GaB₂As₃ (P6₃mc, no. 186), (0001)-plane biaxial strain: -1% / TM / near-Fermi-level density of states (DOS, window half-width ≈ 0.4 eV) 0.095 states/eV per atom